[r2SCAN+U] Li2MnSiO4 [Pc]: √⟨u_a²⟩ of Li at 298 K = 0.108 Å, RMS atomic displacement (Li, b axis, 298 K) = 0.106 Å, 298 K rms displacement ⟨u_c²⟩^(1/2) of lithium atoms = 0.105 Å, √⟨u_a²⟩ of Mn at 298 K = 0.093 Å, RMS atomic displacement (Mn, b axis, 298 K) = 0.082 Å, 298 K rms displacement ⟨u_c²⟩^(1/2) of manganese atoms = 0.091 Å
[r²SCAN] rhombohedral NaSr3BiO6 [R-3c, #167]: 298 K rms displacement ⟨u_c²⟩^(1/2) of sodium atoms = 0.080 Å, root-mean-square displacement of sodium perpendicular to the c axis at 298 K = 0.118 Å, 298 K rms displacement ⟨u_c²⟩^(1/2) of strontium atoms = 0.080 Å, root-mean-square displacement of strontium perpendicular to the c axis at 298 K = 0.083 Å, 298 K rms displacement ⟨u_c²⟩^(1/2) of bismuth atoms = 0.060 Å, root-mean-square displacement of bismuth perpendicular to the c axis at 298 K = 0.061 Å